DFT results

Task: estimate the r²SCAN result for Cu4TiTe4 (space group I-42m, tetragonal).
Answer: copper phonon band centre 127 cm^-1, titanium phonon band centre 245 cm^-1 and tellurium phonon band centre 120 cm^-1

Q: What does r2SCAN+U give for SrNi(SeO4)2 (space group R-3)?
A: The strontium phonon band centre is 88 cm^-1, the nickel phonon band centre is 214 cm^-1, the selenium phonon band centre is 340 cm^-1 and the oxygen phonon band centre is 453 cm^-1.

Task: estimate the r²SCAN result for NaBa3IrO6 (space group R-3c, rhombohedral).
Answer: ⟨ωph⟩ 263 cm^-1, first-moment Debye temperature 504 K, widest phononic band gap 15 cm^-1, ZPE 48.9 meV per atom and constant-volume specific heat (Cv, 298 K) 0.323 J/(g K)

Task: estimate the r2SCAN+rVV10 result for BaSr4Te5 (space group I4/mmm, tetragonal).
Answer: barium phonon band centre 93 cm^-1, strontium phonon band centre 101 cm^-1 and tellurium phonon band centre 88 cm^-1

Q: What does r2SCAN+U give for Ba2Co(BO3)2 (space group C2/m, monoclinic)?
A: The barium phonon band centre is 109 cm^-1, the cobalt phonon band centre is 187 cm^-1, the boron phonon band centre is 880 cm^-1 and the oxygen phonon band centre is 448 cm^-1.

Q: What does r2SCAN+U give for YCo3O6 (space group C2/m, monoclinic)?
A: The yttrium phonon band centre is 170 cm^-1, the cobalt phonon band centre is 357 cm^-1 and the oxygen phonon band centre is 520 cm^-1.

Q: What does r2SCAN+rVV10 give for orthorhombic GeS2 (space group Fdd2)?
A: The germanium phonon band centre is 209 cm^-1 and the sulfur phonon band centre is 250 cm^-1.

Q: What does r2SCAN+rVV10 give for xenon tetrafluoride (space group P21/c, monoclinic)?
A: The xenon phonon band centre is 170 cm^-1 and the fluorine phonon band centre is 261 cm^-1.

Task: estimate the r²SCAN result for Ti3InN (space group Cmcm, orthorhombic).
Answer: titanium phonon band centre 242 cm^-1, indium phonon band centre 136 cm^-1 and nitrogen phonon band centre 519 cm^-1

Task: estimate the r²SCAN result for Ca2H3Br (space group P-3m1, trigonal).
Answer: calcium phonon band centre 171 cm^-1, hydrogen phonon band centre 873 cm^-1 and bromine phonon band centre 98 cm^-1

Q: What does r²SCAN give for MgMn2S4 (space group P2/m, monoclinic)?
A: The magnesium phonon band centre is 241 cm^-1, the manganese phonon band centre is 173 cm^-1 and the sulfur phonon band centre is 238 cm^-1.

Task: estimate the r2SCAN+rVV10 result for RbNaS (space group P4/nmm, tetragonal).
Answer: rubidium phonon band centre 72 cm^-1, sodium phonon band centre 180 cm^-1 and sulfur phonon band centre 171 cm^-1

Q: What does r²SCAN give for CaInAlS4 (space group Cmcm, orthorhombic)?
A: The calcium phonon band centre is 180 cm^-1, the indium phonon band centre is 122 cm^-1, the aluminum phonon band centre is 326 cm^-1 and the sulfur phonon band centre is 235 cm^-1.

Q: What does r2SCAN+rVV10 give for RbCeTe2 (space group R-3m, rhombohedral)?
A: The rubidium phonon band centre is 74 cm^-1, the cerium phonon band centre is 101 cm^-1 and the tellurium phonon band centre is 88 cm^-1.

Task: estimate the r²SCAN result for PtAlO4 (space group I41md, tetragonal).
Answer: ⟨ωph⟩ 449 cm^-1, first-moment Debye temperature 862 K, widest phononic band gap 70 cm^-1, ZPE 83.6 meV per atom and constant-volume specific heat (Cv, 298 K) 0.354 J/(g K)

Task: estimate the r2SCAN+U result for Sr2CoInO5 (space group Cmc21).
Answer: strontium phonon band centre 147 cm^-1, cobalt phonon band centre 222 cm^-1, indium phonon band centre 167 cm^-1 and oxygen phonon band centre 378 cm^-1